crystal  symmetry  functional  density of electronic states at εF [per eV per atom]
CaScHfIr2  I-4m2  DFT-r2SCAN  0.44
SrPd₆Ge₄  No. 187  DFT-r2SCAN  0.33
Ca3Pt2Al2  Pbcm  DFT-r2SCAN  0.42
Ca₃Mg₃Ga₈  No. 71  DFT-r2SCAN  0.28
UIr₂Si₂  No. 129  DFT-r2SCAN  0.64
Zr5Bi3N  P63/mcm  DFT-r2SCAN  0.68
Ca₃Mg₃In₈  No. 71  DFT-r2SCAN  0.31
CrFe₁₁Si₄  No. 166  DFT-r2SCAN  0.61
Cd₂OSe  No. 36  DFT-r2SCAN  0.007
Ta₂NbB₄  No. 71  DFT-r2SCAN  0.25
RbNaIn₄  No. 191  DFT-r2SCAN  0.31
Sr₃MgZn₂  No. 123  DFT-r2SCAN  0.71
Y12Al7As  I4/mcm  DFT-r2SCAN  0.44
Li₄MnU₃Se₈  No. 166  DFT-r2SCAN  0.19
In₂Ga₅  No. 12  DFT-r2SCAN  0.35
BaAlSn  No. 194  DFT-r2SCAN  0.55
NbCrAlC  P63mc  DFT-r2SCAN  0.34
Sr3Pa2PuP6  C2/m  r2SCAN+rVV10  0.56
Y10Ge3Se7  C2/m  DFT-r2SCAN  0.32
Zr₅Co₄Pt  No. 123  DFT-r2SCAN  0.75
TiV₆Mo₂  No. 12  DFT-r2SCAN  1.21
V₆IrGa  No. 200  DFT-r2SCAN  0.93
Ti₂Nb₃Zn₂  No. 12  DFT-r2SCAN  0.90
Pt3Zn4  R-3m  DFT-r2SCAN  0.33
Pt₃Cu₄Au₂  No. 12  DFT-r2SCAN  0.35
LaScAl₆  No. 187  DFT-r2SCAN  0.38
LaMg₂Pt  No. 63  DFT-r2SCAN  0.52
CuAu12Al6  R-3  DFT-r2SCAN  0.36
α-V₄As₃  No. 63  DFT-r2SCAN  0.51
Bi₃SbAs₄  No. 221  r2SCAN+rVV10  0.12
Y₃Ir  No. 62  DFT-r2SCAN  0.98
ScZrCo  No. 36  DFT-r2SCAN  0.94